Ba3IrO6 [Fm-3m]; r2SCAN-L (remark: other calculations of this phase find no net moment); total spin moment: 3.00 μB/formula unit
LiMn2O3 [No. 12]; r2SCAN+U; total spin moment: 0.00 μB per formula unit